Computed values

PBEsol predicts that Sr2BiNbO6 (strontium bismuth niobium oxide) [C2/m] has a unit cell volume (Z = 2) of 291.6 Å³.

MACE-MPA-0 (machine-learned potential) predicts that CaLa2TiO6 (calcium lanthanum titanium oxide) [R-3] has a unit cell volume (hexagonal axes) of 416.7 Å³ and a number of formula units Z of 3.

MACE-MPA-0 (machine-learned potential) gives cesium zirconium iodide [Fm-3m] a unit cell volume (36 atoms) of 1741 Å³.

GFN1-xTB (tight binding) predicts that Ga2AlPAs2 [P3m1] has a unit cell volume (6 atoms) of 136.9 Å³ and a volume per atom of 22.82 Å³.

r2SCAN+rVV10 predicts that Bi2TeCl [R-3m] has a unit cell volume (hexagonal axes, 24 atoms) of 808.8 Å³ and a volume per atom of 33.70 Å³.

r²SCAN gives Ir2AgB2 (iridium silver boride) [I4/mmm] a unit cell volume (Z = 2) of 120.8 Å³ and a volume per atom of 12.08 Å³.

PET-OMat-S (machine-learned potential) predicts that InB6As7 [R3] has a unit cell volume (hexagonal axes, 42 atoms) of 659.8 Å³.

HSE06 gives intermetallic TaNb2Mo13 [P4/mmm] a unit cell volume of 252.2 Å³ and a number of formula units Z of 1.

r²SCAN gives CdGePAs [R3m] a unit cell volume (hexagonal axes) of 294.3 Å³, a number of formula units Z of 3 and a volume per atom of 24.53 Å³.

r2SCAN+U gives SrLaMnO4 (strontium lanthanum manganese oxide) [Cmcm] a unit cell volume of 378.3 Å³ and a number of atoms in the cell of 28.

HSE06 gives byströmite (magnesium antimonate) a unit cell volume (18 atoms) of 200.9 Å³.

MACE-MPA-0 (machine-learned potential) gives intermetallic PtAuAg2 [P-6m2] a unit cell volume (Z = 1) of 68.51 Å³.